Calculated properties

rVV10 run on TeAsI (P21/m), neutral Te vacancy, 24-atom cell, from the pure elements finished: ΔE_f = 1.3 eV
DFT-r2SCAN run on LaN₃Ta (P2₁/c), neutral Ta vacancy defect, under tantalum-rich conditions finished: ΔE_f = 7.0 eV
optB88-vdW run on rock-salt PSc (Fm-3m), neutral Sc vacancy defect, 32-atom cell, P-rich growth conditions (remark: doubtful: it includes the strain energy of another functional's geometry) finished: ΔE_f = 3.0 eV
SevenNet-0 (machine-learned potential) run on Zn2In3 (P63/mmc), neutral In-on-Zn antisite, 30-atom cell, Zn-rich finished: ΔE_f = 0.0 eV